Simulation summary

With r2SCAN meta-GGA, we obtain for Sn4Si4C5Ge3 in Pm a cell volume of 271.7 Å³ and a number of formula units Z of 1.
Calculations on Cr3Si-type trimolybdenum silicide with GGA-PBE yield a unit cell volume of 117.9 Å³, a number of formula units Z of 2 and a volume per atom of 14.74 Å³.
With r2SCAN meta-GGA, we obtain for trimagnesium diarsenide (Mg3As2) in Pn-3m a unit cell volume (Z = 2) of 233.3 Å³.
Calculations on ZrHfS2Se2 in Pm with r2SCAN+D3(BJ) yield a unit cell volume (12 atoms) of 287.4 Å³.
Calculations on InTiZnGa in Pmmm with r2SCAN+D3(BJ)-ATM yield a cell volume of 66.01 Å³, a number of formula units Z of 1 and a volume per atom of 16.50 Å³.
With r2SCAN meta-GGA, we obtain for In2B3P5 in Imm2 a unit cell volume of 322.7 Å³ and a number of atoms in the cell of 20.
With PET-OMat-S (machine-learned potential), we obtain for TiZr5 in C2/m a unit cell volume of 264.1 Å³, a number of atoms in the cell of 12 and a volume per atom of 22.01 Å³.
Calculations on Fe5As in Cmmm with PET-OMat-S (machine-learned potential) yield a conventional cell volume of 142.2 Å³ and a number of atoms in the cell of 12.